Simulation summary

La2CuGa3 in Fmmm was studied in r²SCAN, where its unit cell volume (48 atoms) equals 1115 Å³ and its volume per atom equals 23.23 Å³. Al₂Te₂Se in Imm2, #44 was studied in r2SCAN+rVV10, where its cell volume equals 298.0 Å³ and its number of formula units Z equals 2. Within r²SCAN, cubic spinel germanium nitride is found to have a unit cell volume (Z = 8) of 557.8 Å³. Within SevenNet-0 (machine-learned potential), Hf2Zr4CS5 in P3m1 (remark: doubtful: it relaxed to a cell whose proportions differ from the given one's by over 8%) is found to have a volume of the conventional unit cell of 203.4 Å³ and a number of formula units Z of 1. B2 iron monoaluminide was studied in vdW-DF-cx, where its cell volume equals 23.24 Å³ and its number of atoms in the cell equals 2. Within HSE, YIO₄ in Pc, #7 is found to have a unit-cell volume of 159.1 Å³ and a number of atoms in the cell of 12. Ag₃AuO₆ in P1, #1 was studied in r²SCAN, where its unit-cell volume equals 127.2 Å³, its number of atoms in the cell equals 10 and its volume per atom equals 12.72 Å³. Sn2GeTe3 in Immm was studied in SOGGA, where its cell volume V equals 344.0 Å³ and its number of formula units Z equals 2. YInAlAs3 in I4mm was studied in PET-OMAD-S (machine-learned potential), where its volume of the unit cell (12 atoms) equals 261.8 Å³. Ca₃MoO₆ in R-3, #148 was studied in GGA-PBEsol, where its cell volume V (hexagonal axes) equals 815.4 Å³, its number of formula units Z equals 6 and its volume per atom equals 13.59 Å³. Within r²SCAN, TaWMoRh in P4mm, #99 is found to have a unit cell volume (4 atoms) of 63.29 Å³. Within r²SCAN, WC-type ZrSe is found to have a cell volume V (2 atoms) of 40.24 Å³. Within PET-MAD-S 1.6 (machine-learned potential), SrAlPt₂Sn in I-4m2, #119 is found to have a unit-cell volume (10 atoms) of 215.7 Å³ and a volume per atom of 21.57 Å³. Within r²SCAN, Cd₃MnTe₄ in R3m, #160 is found to have a cell volume (hexagonal axes, Z = 3) of 828.1 Å³. Within SevenNet-l3i5 (machine-learned potential), VFeCoNi in Pmmm, #47 is found to have a volume of the unit cell (4 atoms) of 44.63 Å³. Within r²SCAN, SrPt₄In in F-43m, #216 is found to have a unit cell volume (24 atoms) of 453.8 Å³. Within r²SCAN, Hf₂TiRu in P4/mmm, #123 is found to have a cell volume V (Z = 1) of 73.02 Å³. Within GGA-PBEsol, ZnHfN2 in I41/amd is found to have a volume of the conventional unit cell (Z = 4) of 178.0 Å³. TiTaNbMo in F-43m was studied in r2SCAN+rVV10, where its unit-cell volume equals 268.3 Å³ and its number of formula units Z equals 4. BaZn₃GeN₄ in Cm, #8 was studied in r²SCAN, where its unit cell volume equals 236.7 Å³ and its number of atoms in the cell equals 18. Ir4SiGe in Pmn21 was studied in GGA-PBEsol, where its unit cell volume equals 164.7 Å³ and its number of atoms in the cell equals 12. Zr₁₅O₈ in P31m, #157 was studied in r²SCAN, where its volume of the unit cell equals 1107 Å³ and its number of atoms in the cell equals 69. KRh₂SbP in I4mm, #107 was studied in r²SCAN, where its unit cell volume equals 227.0 Å³ and its number of formula units Z equals 2. Na₃YF₇ in Cm, #8 was studied in r²SCAN, where its volume of the unit cell (22 atoms) equals 300.1 Å³. Within HISS, In₃Ga₂N₄As in R3m, #160 is found to have a unit-cell volume (hexagonal axes) of 466.6 Å³ and a number of formula units Z of 3. Within GGA-PBEsol, In3GaV4O16 in C2 is found to have a conventional cell volume of 511.4 Å³, a number of formula units Z of 2 and a volume per atom of 10.65 Å³. cubic indium nitride was studied in HSE, where its cell volume (Z = 4) equals 123.6 Å³. Within GFN1-xTB (tight binding), ordered Al₀.₅Ga₁.₅O₃ in Cm, #8 is found to have a volume of the unit cell of 221.1 Å³ and a number of atoms in the cell of 20. Within r²SCAN, NaHg₄SbTe₃ in P-43m, #215 is found to have a cell volume V of 299.2 Å³ and a number of formula units Z of 1. ScMnAu₂ in P4/mmm, #123 was studied in GGA-PBEsol (remark: not the ground state), where its volume of the unit cell (4 atoms) equals 68.62 Å³. Within GGA-PBE, CoNiSi₄ in P4/mmm, #123 is found to have a conventional cell volume (6 atoms) of 77.61 Å³. CsRb₂InBr₃Cl in Pm, #6 was studied in PET-OMat-S (machine-learned potential), where its cell volume (Z = 1) equals 341.5 Å³.